Calculated properties

Formula & Space group & Functional & Computed energy band gap [eV] \\
\hline
BAlIn2N3P & No. 38 & hybrid DFT (HSE06) & 1.08 \\